First-principles data

Crystal & Symmetry & Method & Result \\
\hline
Ni5Ga2Sb & I4/mmm & r2SCAN meta-GGA & cell volume 196.5 Å³; number of atoms in the cell 16; volume per atom 12.28 Å³ \\
Ni₉ZnSb₂ & P4/mmm & DFT (PBEsol) & cell volume 142.9 Å³; number of formula units Z 1 \\
BaAg₂Se₂ & Pnma & r²SCAN+rVV10 & cell volume 509.2 Å³; number of atoms in the cell 20 \\
SrP5 & P21/m & r2SCAN meta-GGA & cell volume (Z = 2) 272.6 Å³ \\
SrZnO₂ & Pnma & r2SCAN meta-GGA & cell volume (Z = 4) 220.2 Å³; volume per atom 13.76 Å³ \\
SrTaSbO₆ & F4̄3m & LDA+U & cell volume 479.6 Å³; number of atoms in the cell 36 \\
BaSm₂MgO₅ & P4/mbm & r2SCAN meta-GGA & cell volume 259.0 Å³; number of atoms in the cell 18; volume per atom 14.39 Å³ \\
Ba₁₅SrTi₁₆O₄₈ & R3m & r²SCAN+rVV10 & cell volume (hexagonal axes, 240 atoms) 3158 Å³ \\
Rb3MnO4 & I-42m & r2SCAN meta-GGA & cell volume (16 atoms) 332.6 Å³ \\
beta-BaB₂O₄ & - & HSE06 hybrid DFT & cell volume (hexagonal axes) 1765 Å³; number of atoms in the cell 126; volume per atom 14.01 Å³ \\
ZrCdZn₂ & F4̄3m & DFT (PBEsol) & cell volume 277.9 Å³; number of atoms in the cell 16; volume per atom 17.37 Å³ \\
AgAlO2 & Pna21 & r2SCAN meta-GGA & cell volume 203.5 Å³; number of atoms in the cell 16; volume per atom 12.72 Å³ \\
Ni₃Al₅S & R3̄m & r2SCAN meta-GGA & cell volume (hexagonal axes) 1633 Å³; number of formula units Z 12; volume per atom 15.12 Å³ \\
Zr₆CoCd₂ & P6̄2m & DFT (PBE) & cell volume (9 atoms) 191.5 Å³; volume per atom 21.28 Å³ \\
In2Al5As4Sb3 & R3m & r2SCAN meta-GGA & cell volume (hexagonal axes) 1139 Å³; number of atoms in the cell 42; volume per atom 27.13 Å³ \\
NaTl₂InBr₄ & P2/m & PET-MAD-S 1.6 (machine-learned potential) & cell volume (Z = 1) 274.4 Å³ \\
InGa3PAs2Sb & P1 & HSE06 hybrid DFT & cell volume 198.7 Å³; number of formula units Z 1 \\
MgTi₂TaO₆ & R3 & r2SCAN meta-GGA & cell volume (hexagonal axes) 319.1 Å³; number of formula units Z 3 \\
TaMoGeSi3 & Amm2 & DFT (PBEsol) & cell volume 170.8 Å³; number of formula units Z 2; volume per atom 14.23 Å³ \\
AsNbO₄ & Pna2₁ & DFT (PBEsol) & cell volume (Z = 4) 313.7 Å³ \\
FeCoNi & Amm2 & MACE-MPA-0 (machine-learned potential) & cell volume (12 atoms) 136.5 Å³; volume per atom 11.37 Å³ \\
AgPt₂S₃ & C2/m & r2SCAN meta-GGA & cell volume (Z = 4) 452.4 Å³; volume per atom 18.85 Å³ \\
AgCu₂Sn₂ & C2/m & DFT (PBEsol) & cell volume (10 atoms) 176.5 Å³ \\
ScAgS₂ & R3̄m & PET-OMAD-S (machine-learned potential) & cell volume (hexagonal axes) 266.8 Å³; number of formula units Z 3 \\
SnSi₇ & R3̄m & WC & cell volume (hexagonal axes, 48 atoms) 1043 Å³ \\
Zr₆SiP₂ & P6̄2m & PET-OMAD-S (machine-learned potential) & cell volume 166.1 Å³; number of atoms in the cell 9 \\
TiSnS₄ & Imma & DFT (PBE) & cell volume 539.0 Å³; number of atoms in the cell 24 \\
Pt₆STe₅ & Cm & PET-MAD-S 1.6 (machine-learned potential) & cell volume (24 atoms) 546.6 Å³; volume per atom 22.78 Å³ \\
Ir & - & PW91 & cell volume (4 atoms) 57.95 Å³ \\
TiVMo₂O₈ & P1̄ & DFT (PBEsol) & cell volume (Z = 1) 125.6 Å³ \\
Y₂CuGa & P4/mmm & MS2 & cell volume 86.39 Å³; number of atoms in the cell 4 \\
GeSi2O6 & C222 & MACE-MPA-0 (machine-learned potential) & cell volume (18 atoms) 267.0 Å³ \\